| formula | symmetry | system | functional | remark | top optical phonon [cm-1] |
|---|---|---|---|---|---|
| Cs2ZrSCl4 | P4mm | - | r²SCAN | without LO-TO splitting | 302 |
| SrGaSnH | P3m1, no. 156 | +1.6% biaxial strain in the (0001) plane | GGA-PBEsol | without LO-TO splitting | 1196 |
| Ta2NbCN2 | P3m1 | - | SevenNet-0 (machine-learned potential) | without LO-TO splitting | 664 |
| Cs₂NaLaBr₆ | I4/m, no. 87 | - | r2SCAN+rVV10 | without LO-TO splitting | 183 |